{"compound": "La8Ni2Ir", "space_group": "C2/m", "method": "r²SCAN", "net spin moment (with spin-orbit coupling) [μB per formula unit]": 0.88}
{"compound": "C12H17N3O2S", "space_group": "Pc", "method": "r²SCAN+rVV10", "field gradient Vzz (S) [×10²¹ V/m²]": 21.4, "field gradient's asymmetry (S)": 0.43, "quadrupole coupling size (S) [MHz]": 35.9, "highest NQR line (S) [MHz]": 18.5}